DFT results

With r²SCAN+rVV10, we obtain for trigonal Ra2H2S [P-3m1, #164] a conventional cell volume (Z = 1) of 140.3 Å³. With r2SCAN, we obtain for tetragonal SrHg3Ga [I4mm, #107] a conventional cell volume (Z = 2) of 254.1 Å³. Calculations on monoclinic SrCa3Sn4O12 [Pm, #6] with r²SCAN+rVV10 yield a conventional cell volume of 250.2 Å³ and a number of formula units Z of 1. Calculations on hexagonal CsRbLa2O4 [P-6m2, #187] with LDA yield a conventional cell volume of 153.9 Å³ and a number of formula units Z of 1.